r2SCAN meta-GGA predicts that AuCoPdPt (space group No. 99) has a magnetization M of 0.00 μB/atom.
BLYP predicts that Co2Ni2Pt3 (space group No. 107) has a magnetization M of 0.81 μB/atom.